{"formula": "Pd4Cu5Al", "sg": "#2", "xc": "r2SCAN+rVV10", "unit cell volume [Å³]": 129.0, "number of atoms in the cell": 10}
{"formula": "Ca2Ni7InP3", "sg": "#119", "xc": "r2SCAN", "volume of the conventional unit cell (26 atoms) [Å³]": 369.5}
{"formula": "Ba2SnS4", "sg": "#11", "xc": "PBEsol", "volume of the unit cell (Z = 2) [Å³]": 400.3}
{"formula": "Li3YSc2S3Te3", "sg": "P31m", "xc": "PBEsol", "unit cell volume [Å³]": 288.6, "number of atoms in the cell": 12, "volume per atom [Å³]": 24.05}
{"formula": "KMgSb", "sg": "P4/nmm", "xc": "LDA", "unit cell volume [Å³]": 177.1, "number of atoms in the cell": 6}
{"formula": "Cd5HgSe4Te2", "sg": "#156", "xc": "PET-OMat-S (machine-learned potential)", "conventional cell volume [Å³]": 385.8, "number of formula units Z": 1}
{"formula": "vacancy-ordered double perovskite Cs2PbCl6", "sg": "Fm-3m", "xc": "PBE", "conventional cell volume (36 atoms) [Å³]": 1265}
{"formula": "4H diamond (C)", "sg": "P63/mmc", "xc": "GFN1-xTB (tight binding)", "cell volume V [Å³]": 44.58, "number of atoms in the cell": 8}
{"formula": "HfRuGe", "sg": "#189", "xc": "r2SCAN", "cell volume V (9 atoms) [Å³]": 145.7}
{"formula": "tetragonal PbTiO3", "xc": "PBEsol", "remark": "doubtful: it relaxed to a cell whose proportions differ from the given one's by over 8%", "unit cell volume [Å³]": 63.43, "number of formula units Z": 1, "volume per atom [Å³]": 12.69}
{"formula": "Mg3Ga3Si2TaO14", "sg": "#150", "xc": "SevenNet-0 (machine-learned potential)", "volume of the unit cell (Z = 1) [Å³]": 263.5}
{"formula": "Na2SrBr4", "sg": "#12", "xc": "r2SCAN", "unit cell volume (Z = 2) [Å³]": 455.7, "volume per atom [Å³]": 32.55}
{"formula": "ScTaO4", "sg": "#119", "xc": "PBEsol", "unit cell volume (12 atoms) [Å³]": 157.0}
{"formula": "BeMg3S4", "sg": "I-42m", "xc": "PET-OMAD-S (machine-learned potential)", "conventional cell volume [Å³]": 322.3, "number of formula units Z": 2}
{"formula": "ZrGeO4", "sg": "#13", "xc": "rigid-ion Morse (force field)", "conventional cell volume (12 atoms) [Å³]": 146.5}
{"formula": "MgLaAgGa2", "sg": "#119", "xc": "PET-MAD-S 1.6 (machine-learned potential)", "unit cell volume (10 atoms) [Å³]": 215.3}
{"formula": "Nb3W3Co6Pt", "sg": "#8", "xc": "PBEsol", "unit cell volume [Å³]": 344.7, "number of atoms in the cell": 26}
{"formula": "TiO2", "sg": "#194", "xc": "AM05", "conventional cell volume [Å³]": 290.8, "number of atoms in the cell": 12}
{"formula": "LuH2O2Cl", "sg": "#11", "xc": "PBEsol", "volume of the unit cell (12 atoms) [Å³]": 133.9}
{"formula": "YFeCoSi2", "sg": "#119", "xc": "r2SCAN", "volume of the unit cell (10 atoms) [Å³]": 146.8}
{"formula": "Sc3UCo6Ge2", "sg": "#156", "xc": "AM05", "unit-cell volume [Å³]": 163.8, "number of atoms in the cell": 12, "volume per atom [Å³]": 13.65}
{"formula": "SnMo2S4Te2", "sg": "#156", "xc": "r2SCAN+D3(BJ)", "volume of the unit cell (9 atoms) [Å³]": 201.6, "volume per atom [Å³]": 22.40}
{"formula": "CaBe3O4", "sg": "#31", "xc": "r2SCAN", "conventional cell volume [Å³]": 305.3, "number of formula units Z": 4}
{"formula": "Cs2BaCeO4", "sg": "#10", "xc": "r2SCAN", "unit cell volume (8 atoms) [Å³]": 172.1, "volume per atom [Å³]": 21.51}
{"formula": "B4Se3S3", "sg": "P63/m", "xc": "r2SCAN+rVV10", "unit cell volume [Å³]": 460.6, "number of atoms in the cell": 20}
{"formula": "Re2FeNi12Ir8B6", "sg": "#225", "xc": "r2SCAN", "unit-cell volume [Å³]": 1297, "number of formula units Z": 4}
{"formula": "Pu2Ni", "sg": "#189", "xc": "PET-OMat-S (machine-learned potential)", "remark": "not the ground state", "cell volume V [Å³]": 192.1, "number of formula units Z": 3}
{"formula": "BiSb3Se3Te3", "sg": "#8", "xc": "optB88-vdW", "conventional cell volume [Å³]": 644.7, "number of formula units Z": 2, "volume per atom [Å³]": 32.24}
{"formula": "Be2Cd2ZnTe5", "sg": "#160", "xc": "PBEsol", "volume of the unit cell (hexagonal axes) [Å³]": 835.7, "number of atoms in the cell": 30, "volume per atom [Å³]": 27.86}
{"formula": "MgPtGa3", "sg": "#107", "xc": "r2SCAN", "unit cell volume (Z = 2) [Å³]": 176.6, "volume per atom [Å³]": 17.66}
{"formula": "ordered In0.75Al0.25Sb", "sg": "#156", "xc": "PET-OMAD-S (machine-learned potential)", "cell volume [Å³]": 265.0, "number of atoms in the cell": 8}
{"formula": "Pd3AgZn2Te2", "sg": "#51", "xc": "r2SCAN+rVV10", "unit cell volume [Å³]": 288.3, "number of atoms in the cell": 16, "volume per atom [Å³]": 18.02}